First-principles data

r2SCAN+U+rVV10 run on vanadyl hydroxide (VO(OH)2) (C2/c, monoclinic) finished: one-dimensional rms displacement of V atoms at 298 K = 0.069 Å, one-dimensional rms displacement of O atoms at 298 K = 0.087 Å, one-dimensional rms displacement of H atoms at 298 K = 0.135 Å
r2SCAN run on SrAl2H2 (P-3m1) finished: one-dimensional rms displacement of Sr atoms at 298 K = 0.105 Å, one-dimensional rms displacement of Al atoms at 298 K = 0.093 Å, one-dimensional rms displacement of H atoms at 298 K = 0.167 Å
r2SCAN run on BiO4Te (C2, monoclinic) finished: one-dimensional rms displacement of Bi atoms at 298 K = 0.088 Å, one-dimensional rms displacement of Te atoms at 298 K = 0.080 Å, one-dimensional rms displacement of O atoms at 298 K = 0.096 Å
r2SCAN run on F6Li2Ru (P4_2/mnm, tetragonal) finished: one-dimensional rms displacement of Li atoms at 298 K = 0.124 Å, one-dimensional rms displacement of Ru atoms at 298 K = 0.076 Å, one-dimensional rms displacement of F atoms at 298 K = 0.109 Å